First-principles data

Calculations on a neutral Ru-on-Cu antisite (site 2 of 4) in RuNiCu4Al6 in P4mm (48-atom cell, from the pure elements) with PET-OMat-S (machine-learned potential) yield an E_f of -1.7 eV.
With r²SCAN, we obtain for the neutral Pt vacancy (site 3 of 3) in Pt3 Sr1 in R-3m (supercell of 36 atoms, under platinum-rich conditions) an E_f of 1.9 eV.